Calculated properties

Compound & Symmetry & Theory & Result \\
\hline
P & P2/m, No. 10 & HSE06+D3(BJ) & volume of the unit cell (4 atoms) 72.29 Å³; volume per atom 18.07 Å³ \\
HfMoN4W2 & Pm, No. 6 & DFT-LDA & conventional cell volume (16 atoms) 162.7 Å³; volume per atom 10.17 Å³ \\
Ru3Al5 & P4mm & r²SCAN & unit cell volume 117.2 Å³; number of formula units Z 1 \\
BaO6RhTa & P312, No. 149 & MACE-MPA-0 (machine-learned potential) & unit cell volume 143.8 Å³; number of atoms in the cell 9; volume per atom 15.98 Å³ \\
As5BGa3In & R3m, No. 160 & PET-OMAD-S (machine-learned potential) & unit cell volume (hexagonal axes, Z = 3) 656.5 Å³ \\
KF2 & R-3m & GGA-PBEsol & conventional cell volume (hexagonal axes) 374.6 Å³; number of atoms in the cell 18 \\
C2ClNO & P-1, No. 2 & r²SCAN+D3(BJ) & conventional cell volume 168.5 Å³; number of formula units Z 2 \\
Li3Mn2O6Re & C2/m, No. 12 & r²SCAN+U & unit cell volume 235.9 Å³; number of formula units Z 2; volume per atom 9.830 Å³ \\
AlGa2N3 & P3m1, No. 156 & GGA-PBEsol & cell volume V (6 atoms) 66.42 Å³ \\
In3Ru & P42/mnm, No. 136 & optPBE-vdW & unit cell volume (16 atoms) 374.5 Å³ \\
UNiSn & F-43m & GGA-PBE & volume of the unit cell 262.1 Å³; number of formula units Z 4 \\
C4CuEr4Fe2Ni & P42/mmc, No. 131 & r²SCAN & unit cell volume (24 atoms) 361.0 Å³ \\